Calculated properties

orthorhombic IOF3 (P212121), conduction electrons
functional: HSE06 with spin–orbit coupling
Seebeck coefficient α for a doping density of 1e+18/cm³ at 600 K: -563 μV K⁻¹
Seebeck coefficient α for a doping density of 1e+19/cm³ at 600 K: -366 μV K⁻¹
Seebeck coefficient α for a doping density of 1e+20/cm³ at 600 K: -181 μV K⁻¹

tetragonal ordered Mg0.4Cd0.6Te0.2S0.8 (I-4m2), aluminum substitutional on magnesium, in the growth regime where the defect forms most readily
functional: r²SCAN+rVV10 with HSE06 band edges
formation energy with the Fermi level at midgap: -0.06 eV

monoclinic CsLaHgI6 (C2)
functional: r²SCAN+rVV10
E_above_hull: 86 meV atom⁻¹
atomisation energy per atom: 2.83 eV per atom
crystallographic density Dx: 4.55 g/cm³
DFT+SOC formation energy: -1.213 eV per atom

BeCdSnSiP4 (I-4)
functional: DFT-LDA
calculated band gap: 0.70 eV

monoclinic CrNiRu3 (P21/m)
functional: DFT (r2SCAN)
electron occupation of the 3d subshell per chromium atom: 4.9
Cr 3d-band center vs. EF (occupied states): -2.33 eV
electron occupation of the 3d subshell per nickel atom: 8.8
Ni 3d-band center vs. EF (occupied states): -2.25 eV
electron occupation of the 4d subshell per ruthenium atom: 7.2
Ru 4d-band center vs. EF (occupied states): -3.19 eV

trigonal LiYNi2Ge2 (P-3m1)
functional: DFT (r2SCAN)
E_f: -0.64 eV per atom

tetragonal BeHgZn2S4 (I-42m)
functional: DFT (r2SCAN)
average volume per atom: 19.4 Å^3/atom

monoclinic YScGe2O7 (C2), -2.4% equibiaxial strain in (001), other strain components zero
functional: MACE-MPA-0 (machine-learned potential)
min. optical phonon freq. at Γ (imag. as negative): 55.07 cm^-1

rhombohedral YNbN2 (R-3m)
functional: DFT-LDA
ρ0λ within the basal plane: 8.949 10⁻¹⁶ Ω m²
ρλ along the c-axis: 16.13 10⁻¹⁶ Ω m²

orthorhombic Y6RhAg5 (Cmmm)
functional: DFT (r2SCAN)
σ_abs/V for a small spherical nanoparticle in water at λ = 400–700 nm: 31 μm²/μm³
σ_abs/V for a small spherical nanoparticle in water at λ = 700–1350 nm: 8.0 μm²/μm³

hexagonal Ti2Mn3Si (10-10) surface (P63/mmc), film 4.1 angstroms in thickness
functional: DFT (r2SCAN)
remark: doubtful
calculated band gap: 0.00 eV

PdAs2 on BP(001)
functional: DFT (r2SCAN)
interface energy per unit area: 0.84 J m-2

orthorhombic RbPt2F11 (Ibam)
functional: DFT (r2SCAN)
electron occupation of the 4p subshell per rubidium atom: 6.0
centre of gravity of the occupied Rb 4p states with respect to the top of the valence band: -7.60 eV
electron occupation of the 5d subshell per platinum atom: 7.0
centre of gravity of the occupied Pt 5d states with respect to the top of the valence band: -4.42 eV
electron occupation of the 2p subshell per fluorine atom: 5.5
centre of gravity of the occupied F 2p states with respect to the top of the valence band: -3.14 eV

monoclinic GeOSe (P21/c)
functional: r²SCAN+rVV10
hole effective mass along the c axis: 2.4 m_e
b-axis hole effective mass: 2.5 m_e
mh* normal to the bc plane: 27 m_e

cubic La4Mn6O19 (I23)
functional: r²SCAN+U
saturation magnetic polarisation Js: 0.55 T
spin polarisation at the Fermi level: 100 %

a-Si40B46C14 (at.%, 2.492 g/cm3)
functional: r²SCAN+rVV10
remark: a learned potential made the glass
pressure in the simulation cell: -2.1 GPa